We ran r2SCAN on Re on the Hf site (ReHf) in a-HfSiO$_{4}$ (mean over sites, Fermi level at the valence band's top, against hcp Re and hcp Hf) (remark: the same calculation in HSE06 failed its lab check; a learned potential made the glass) and found that its formation energy (charge +3) is 3.69 eV, its formation energy (charge +2) is 4.26 eV, its formation energy (charge +1) is 5.79 eV, its formation energy (charge 0) is 7.92 eV and its formation energy (charge -1) is 11.17 eV. We ran HSE06 on N on the O site (NO) in a-Al$_{2}$O$_{3}$ (mean over sites, Fermi level at the valence band's top, against N2 molecules and O2 molecules) (remark: this method failed its lab check; a learned potential made the glass) and found that its formation energy (charge +1) is 3.81 eV, its formation energy (charge 0) is 5.35 eV and its formation energy (charge -1) is 7.74 eV.